Ir2MoSi2 (P-3m1) | HSE06 | unit cell volume (Z = 1) 72.72 Å³ | volume per atom 14.54 Å³